| formula | space group | method | result |
|---|---|---|---|
| MnCaGe2O7 | C2, monoclinic | r2SCAN+SOC | orbital moments (spins along [1 0 −0.20], Mn) -0.022 μB |
| RhIrZnGe | F-43m | r²SCAN | permittivity at 633 nm (ε1) 4.0; permittivity at 633 nm (ε2) 19 |